DFT results

We ran r2SCAN meta-GGA on rhombohedral AgNO$_3$ (R$\bar{3}$c) (remark: doubtful: it includes the strain energy of another functional's geometry) and found that its total energy with respect to the R3c structure is -0.030 meV/atom.